Calculated properties

r²SCAN+rVV10 shifted to the HSE06 gap predicts that Cl6 In2 Li1 Np1 (#12) has a photon energy hν at the 1 per micron onset of direct absorption of 3.25 eV, a calculated excess of the optical onset over the energy gap of 0.35 eV, a photon energy hν at the 10 per micron onset of direct absorption of 4.55 eV, an absorption coefficient at 589 nm from direct transitions of 0.00 per μm and a η_max of an ideal 0.5 μm thick solar cell (direct transitions only) of 2.4 %. r²SCAN+rVV10 shifted to the HSE06 gap predicts that Rb4H3Cl (Cmmm) has a photon energy hν at the 1 per micron onset of direct absorption of 4.27 eV, a calculated excess of the optical onset over the energy gap of 0.03 eV, a photon energy hν at the 10 per micron onset of direct absorption of 4.68 eV, an absorption coefficient at 589 nm from direct transitions of 0.00 per μm and a η_max of an ideal 0.5 μm thick solar cell (direct transitions only) of 0.0 %. r²SCAN shifted to the HSE06 gap predicts that Cd1 Na4 O6 Te1 (#5) has a photon energy hν at the 1 per micron onset of direct absorption of 4.45 eV, a calculated excess of the optical onset over the energy gap of 0.82 eV, a photon energy hν at the 10 per micron onset of direct absorption of 4.92 eV, an absorption coefficient at 589 nm from direct transitions of 0.00 per μm and a η_max of an ideal 0.5 μm thick solar cell (direct transitions only) of 0.1 %. r²SCAN shifted to the HSE06 gap with spin–orbit coupling predicts that Bi1 Cl6 K1 Na2 (#146) has a photon energy hν at the 1 per micron onset of direct absorption of 4.00 eV, a calculated excess of the optical onset over the energy gap of 0.00 eV, a photon energy hν at the 10 per micron onset of direct absorption of 4.00 eV, an absorption coefficient at 589 nm from direct transitions of 0.00 per μm and a η_max of an ideal 0.5 μm thick solar cell (direct transitions only) of 0.0 %. r²SCAN shifted to the HSE06 gap gives Cs3 F9 Ga2 (#194) a photon energy hν at the 1 per micron onset of direct absorption of 8.46 eV, a calculated excess of the optical onset over the energy gap of 0.10 eV, a photon energy hν at the 10 per micron onset of direct absorption of 9.14 eV, an absorption coefficient at 589 nm from direct transitions of 0.00 per μm and a η_max of an ideal 0.5 μm thick solar cell (direct transitions only) of 0.0 %. r²SCAN+rVV10 shifted to the HSE06 gap predicts that C8H6Br4 (#2) has a photon energy hν at the 1 per micron onset of direct absorption of 4.06 eV, a calculated excess of the optical onset over the energy gap of 0.19 eV, a photon energy hν at the 10 per micron onset of direct absorption of 4.14 eV, an absorption coefficient at 589 nm from direct transitions of 0.00 per μm and a η_max of an ideal 0.5 μm thick solar cell (direct transitions only) of 0.0 %. r²SCAN shifted to the HSE06 gap with spin–orbit coupling gives Br8 K1 La1 Pb2 (#10) a photon energy hν at the 1 per micron onset of direct absorption of 3.59 eV, a calculated excess of the optical onset over the energy gap of 0.31 eV, a photon energy hν at the 10 per micron onset of direct absorption of 3.78 eV, an absorption coefficient at 589 nm from direct transitions of 0.00 per μm and a η_max of an ideal 0.5 μm thick solar cell (direct transitions only) of 1.0 %. r²SCAN shifted to the HSE06 gap predicts that BaIrH5 (Pna21) has a photon energy hν at the 1 per micron onset of direct absorption of 3.93 eV, a calculated excess of the optical onset over the energy gap of 0.28 eV, a photon energy hν at the 10 per micron onset of direct absorption of 4.00 eV, an absorption coefficient at 589 nm from direct transitions of 0.00 per μm and a η_max of an ideal 0.5 μm thick solar cell (direct transitions only) of 0.1 %. r²SCAN shifted to the HSE06 gap gives Al2Ge2O7 (C2/c) a photon energy hν at the 1 per micron onset of direct absorption of 5.84 eV, a calculated excess of the optical onset over the energy gap of 0.22 eV, a photon energy hν at the 10 per micron onset of direct absorption of 6.88 eV, an absorption coefficient at 589 nm from direct transitions of 0.00 per μm and a η_max of an ideal 0.5 μm thick solar cell (direct transitions only) of 0.0 %. r²SCAN shifted to the HSE06 gap gives Cl4 K2 O2 Os1 (#139) a photon energy hν at the 1 per micron onset of direct absorption of 4.63 eV, a calculated excess of the optical onset over the energy gap of 1.29 eV, a photon energy hν at the 10 per micron onset of direct absorption of 4.73 eV, an absorption coefficient at 589 nm from direct transitions of 0.00 per μm and a η_max of an ideal 0.5 μm thick solar cell (direct transitions only) of 0.2 %. r²SCAN+rVV10 shifted to the HSE06 gap predicts that Li2TlLaBr6 (R3) has a photon energy hν at the 1 per micron onset of direct absorption of 4.74 eV, a calculated excess of the optical onset over the energy gap of 0.14 eV, a photon energy hν at the 10 per micron onset of direct absorption of 5.40 eV, an absorption coefficient at 589 nm from direct transitions of 0.00 per μm and a η_max of an ideal 0.5 μm thick solar cell (direct transitions only) of 0.0 %. r²SCAN+rVV10 shifted to the HSE06 gap predicts that C13H9ClFNO (#9) has a photon energy hν at the 1 per micron onset of direct absorption of 4.70 eV, a calculated excess of the optical onset over the energy gap of 0.09 eV, a photon energy hν at the 10 per micron onset of direct absorption of 4.72 eV, an absorption coefficient at 589 nm from direct transitions of 0.00 per μm and a η_max of an ideal 0.5 μm thick solar cell (direct transitions only) of 0.0 %. r²SCAN shifted to the HSE06 gap predicts that Al4 O7 Sn1 (#31) has a photon energy hν at the 1 per micron onset of direct absorption of 5.08 eV, a calculated excess of the optical onset over the energy gap of 0.41 eV, a photon energy hν at the 10 per micron onset of direct absorption of 5.34 eV, an absorption coefficient at 589 nm from direct transitions of 0.00 per μm and a η_max of an ideal 0.5 μm thick solar cell (direct transitions only) of 0.0 %. r²SCAN shifted to the HSE06 gap gives Cl3 H6 O6 Rb3 Te1 (#167) a photon energy hν at the 1 per micron onset of direct absorption of 5.31 eV, a calculated excess of the optical onset over the energy gap of 0.06 eV, a photon energy hν at the 10 per micron onset of direct absorption of 5.96 eV, an absorption coefficient at 589 nm from direct transitions of 0.00 per μm and a η_max of an ideal 0.5 μm thick solar cell (direct transitions only) of 0.0 %. r²SCAN+U shifted to the HSE06 gap predicts that Cr1 F11 Sn2 (#45) has a photon energy hν at the 1 per micron onset of direct absorption of 4.52 eV, a calculated excess of the optical onset over the energy gap of 0.20 eV, a photon energy hν at the 10 per micron onset of direct absorption of 6.91 eV, an absorption coefficient at 589 nm from direct transitions of 0.00 per μm and a η_max of an ideal 0.5 μm thick solar cell (direct transitions only) of 0.0 %. r²SCAN+rVV10 shifted to the HSE06 gap predicts that CdCN3H6I3 (Cc) has a photon energy hν at the 1 per micron onset of direct absorption of 3.91 eV, a calculated excess of the optical onset over the energy gap of 0.10 eV, a photon energy hν at the 10 per micron onset of direct absorption of 4.39 eV, an absorption coefficient at 589 nm from direct transitions of 0.00 per μm and a η_max of an ideal 0.5 μm thick solar cell (direct transitions only) of 0.1 %. r²SCAN+rVV10 shifted to the HSE06 gap gives C12H10Br2Te (#80) a photon energy hν at the 1 per micron onset of direct absorption of 3.74 eV, a calculated excess of the optical onset over the energy gap of 0.16 eV, a photon energy hν at the 10 per micron onset of direct absorption of 3.74 eV, an absorption coefficient at 589 nm from direct transitions of 0.00 per μm and a η_max of an ideal 0.5 μm thick solar cell (direct transitions only) of 0.4 %. r²SCAN+rVV10 shifted to the HSE06 gap predicts that C7H7NO4S (P21/c) has a photon energy hν at the 1 per micron onset of direct absorption of 3.87 eV, a calculated excess of the optical onset over the energy gap of 0.00 eV, a photon energy hν at the 10 per micron onset of direct absorption of 3.96 eV, an absorption coefficient at 589 nm from direct transitions of 0.00 per μm and a η_max of an ideal 0.5 μm thick solar cell (direct transitions only) of 0.1 %. r²SCAN shifted to the HSE06 gap predicts that spodiosite-type Ca2(PO4)Cl has a photon energy hν at the 1 per micron onset of direct absorption of 7.16 eV, a calculated excess of the optical onset over the energy gap of 0.14 eV, a photon energy hν at the 10 per micron onset of direct absorption of 8.13 eV, an absorption coefficient at 589 nm from direct transitions of 0.00 per μm and a η_max of an ideal 0.5 μm thick solar cell (direct transitions only) of 0.0 %. r²SCAN+rVV10 shifted to the HSE06 gap predicts that C8H8HgN4S2 (#43) has a photon energy hν at the 1 per micron onset of direct absorption of 4.06 eV, a calculated excess of the optical onset over the energy gap of 0.21 eV, a photon energy hν at the 10 per micron onset of direct absorption of 4.66 eV, an absorption coefficient at 589 nm from direct transitions of 0.00 per μm and a η_max of an ideal 0.5 μm thick solar cell (direct transitions only) of 0.0 %. r²SCAN+U+rVV10 shifted to the HSE06 gap gives Br4 In1 K1 Mn1 (#11) a photon energy hν at the 1 per micron onset of direct absorption of 4.14 eV, a calculated excess of the optical onset over the energy gap of 0.14 eV, a photon energy hν at the 10 per micron onset of direct absorption of 4.31 eV, an absorption coefficient at 589 nm from direct transitions of 0.00 per μm and a η_max of an ideal 0.5 μm thick solar cell (direct transitions only) of 0.0 %.